We ran r2SCAN+U on Mg₃V₇Si₅O₂₀ (C2/m) and found that its magnetic moment per formula unit is 3.00 μB. We ran r2SCAN on HgGaTe₂ (R-3m) and found that its magnetic moment per formula unit is 0.00 μB. We ran PBE on plumbous iodide (Pa-3) and found that its magnetic moment per formula unit is 0.00 μB. When MnFeF₄ (P-4m2) is calculated with PBE+U, the magnetic moment per formula unit is 0.00 μB. We ran r2SCAN on MgCdSe₂ (Pna2₁) and found that its magnetic moment per formula unit is 0.00 μB. When dicobalt silicide (Fm-3m) is calculated with HSE06 (remark: doubtful; other calculations of this phase find no net moment), the magnetic moment per formula unit is 1.30 μB. We ran r2SCAN on PdSeS (Pca2₁) and found that its magnetic moment per formula unit is 0.00 μB. We ran r2SCAN+rVV10 on C₂₃H₂₄Cl₂CoN₅O₂P (P1) and found that its magnetic moment per formula unit is 3.00 μB.